Computed values

Formula & Symmetry & Functional & Remark & Total magnetic moment [μB/formula unit] \\
\hline
Re$_{16}$Al$_{16}$Si$_{15}$As & #99 & r2SCAN & - & 0.00 \\
strontium carbonate (SrCO$_{3}$) & #155 & r2SCAN & - & 0.00 \\
MgMnRh$_{2}$ & #225 & BLYP & not the ground state & 3.95 \\
CuSn3Zn2O6 & Cmm2 & vdW-DF-cx & - & 0.00 \\
Sr5Mn2SbO10 & I4/mmm & r2SCAN & another spin order may be lower & 7.00 \\
CaAl$_{2}$Te$_{4}$ & #166 & r2SCAN+rVV10 & - & 0.00 \\
RuCo$_{2}$GeSi$_{2}$ & #38 & r2SCAN & another spin order may be lower & 1.88 \\
NdZn2 & Imma & PBEsol & 4f moments left out & 0.00 \\
rhombohedral PdAl & - & r2SCAN+rVV10 & - & 0.00 \\
K$_{2}$Pb$_{2}$Si$_{2}$O$_{9}$ & #63 & r2SCAN & - & 0.00 \\
CaMgPb & Pnma & r2SCAN+rVV10 & - & 0.00 \\
Sb2OSeS & C2/m, monoclinic & r2SCAN+rVV10 & - & 0.00 \\
CaThV$_{2}$O$_{8}$ & #82 & PBEsol & - & 0.00 \\
Rb$_{4}$OI$_{2}$ & #139 & r2SCAN & - & 0.00 \\
IrPtP & #216 & r2SCAN+rVV10 & - & 0.00 \\
Fe$_{4}$Pd$_{4}$Ni$_{5}$ & #87 & BEEF-vdW & another spin order may be lower & 16.08 \\
HfMo$_{2}$B$_{2}$ & #127 & r2SCAN & - & 0.00 \\
MnRhCoAl & F-43m & PBEsol & other calculations of this phase find no net moment & 4.04 \\
RaTcO$_{3}$ & #194 & r2SCAN & - & 0.00 \\
SrBiCdFeO$_{6}$ & #7 & r2SCAN+U & - & 0.00 \\
BiCu$_{3}$O$_{2}$(SeO$_{3}$)$_{2}$Cl & #59 & PBEsol & in its own antiferromagnetic order & 0.00 \\
cesium hexafluoroantimonate (CsSbF$_{6}$) & #166 & PBE0 & - & 0.00 \\
copper(II) hexafluorozirconate (CuZrF$_{6}$) & #139 & r2SCAN & - & 0.00 \\
Lu2MgHfO6 & P21/c & r2SCAN & - & 0.00 \\
Cr$_{6}$N$_{2}$AsP & #121 & HSE06 & another spin order may be lower & 7.45 \\
Zr5Ti4N10 & P-1 & r2SCAN & - & 0.00 \\
LaNiGa & P21/c & PBE & - & 0.00 \\
Co6AgIrAl8 intermetallic & Pm-3m, cubic & r2SCAN & doubtful; another spin order may be lower & 2.80 \\
Cd4SbPI2 & Pc & r2SCAN+rVV10 & - & 0.00 \\
KZnGaP$_{2}$ & #119 & r2SCAN & - & 0.00 \\
Rh2H & P-4m2 & r2SCAN & - & 1.88 \\
Lu$_{4}$Ga$_{2}$O & #139 & r2SCAN & - & 0.00 \\